Computed values

DFT (r2SCAN) predicts that Ga2Ag2Mg5 [C2/m, No. 12] has a states at the Fermi level of 0.26 per eV per atom.
DFT (r2SCAN) gives Ir2CeSi2 [P4/nmm, No. 129] a states at the Fermi level of 0.62 per eV per atom.
DFT (r2SCAN) gives CuCo [R-3m, No. 166] a states at the Fermi level of 0.46 per eV per atom.
DFT (r2SCAN) predicts that Ti2Co3Pt3 [Pmmm] has a states at the Fermi level of 0.30 per eV per atom.
DFT (r2SCAN) gives GdLi8O6 [R-3, No. 148] a states at the Fermi level of 0.50 per eV per atom.
DFT (r2SCAN) gives CaIr3Si7 [R-3c] a states at the Fermi level of 0.24 per eV per atom.
DFT (r2SCAN) predicts that AlGaCuLa [R3m, No. 160] has a states at the Fermi level of 0.54 per eV per atom.
r2SCAN+U predicts that BaV4F12 [I4/mmm] has a states at the Fermi level of 0.24 per eV per atom.
DFT (r2SCAN) predicts that W3VP8 [Cm, No. 8] has a states at the Fermi level of 0.25 per eV per atom.
DFT (r2SCAN) gives Pd2Ni5Fe [I4/mmm, No. 139] a states at the Fermi level of 0.61 per eV per atom.
DFT (r2SCAN) gives Ag3MgSc2 [P4/mmm, No. 123] a states at the Fermi level of 0.69 per eV per atom.
DFT (r2SCAN) gives OsTh2Si3 [Fmmm, No. 69] a states at the Fermi level of 0.52 per eV per atom.
DFT (r2SCAN) predicts that Lu3Ru2Ge3 [Cmcm] has a states at the Fermi level of 0.33 per eV per atom.
DFT (r2SCAN) predicts that Zn6AuCo [P4/mmm, No. 123] has a states at the Fermi level of 0.24 per eV per atom.
DFT (r2SCAN) gives WVTi [Imma, No. 74] a states at the Fermi level of 1.50 per eV per atom.
r2SCAN+rVV10 gives PuNp2Rb2Se6 [C2/m, No. 12] a states at the Fermi level of 0.25 per eV per atom.
DFT (r2SCAN) predicts that AgPt6Fe [P4/mmm, No. 123] has a states at the Fermi level of 0.79 per eV per atom.
DFT (r2SCAN) gives CuCa3 [Pnma, No. 62] a states at the Fermi level of 0.87 per eV per atom.
DFT (r2SCAN) gives In2Ru2La3 [Pnma, No. 62] a states at the Fermi level of 0.52 per eV per atom.
DFT (r2SCAN) gives RhPt3Ba2O12 [R-3m, No. 166] a states at the Fermi level of 0.26 per eV per atom.
DFT (r2SCAN) gives Ir3Ti4 [P-1, No. 2] a states at the Fermi level of 0.54 per eV per atom.
r2SCAN+rVV10 gives ScTe2 [C2/m, No. 12] a states at the Fermi level of 0.15 per eV per atom.
DFT (r2SCAN) predicts that Zr6BP2 [P-62m, No. 189] has a states at the Fermi level of 0.22 per eV per atom.
DFT (r2SCAN) predicts that Ni12CrSb3 [P4/mmm, No. 123] has a states at the Fermi level of 0.70 per eV per atom.
DFT (r2SCAN) predicts that YWGe3 [P63/mmc] has a states at the Fermi level of 0.24 per eV per atom.
DFT (r2SCAN) gives Ga2Pd8Te [Immm, No. 71] a states at the Fermi level of 0.37 per eV per atom.
DFT (r2SCAN) gives ordered PtZn2Ga0.5Al0.5 [P-6m2, No. 187] a states at the Fermi level of 0.21 per eV per atom.
DFT (r2SCAN) gives Rh2SrGeP [I4mm, No. 107] a states at the Fermi level of 0.39 per eV per atom.
DFT (r2SCAN) gives TiTa3Co2 [Fmm2] a states at the Fermi level of 0.82 per eV per atom.
DFT (r2SCAN) predicts that Ir2Y3 [P-3m1, No. 164] has a states at the Fermi level of 0.54 per eV per atom.
DFT (r2SCAN) predicts that Zn2Pd2MgSr [P-3m1, No. 164] has a states at the Fermi level of 0.39 per eV per atom.
DFT (r2SCAN) gives Ca4Ag2Au5 [P2/m] a states at the Fermi level of 0.32 per eV per atom.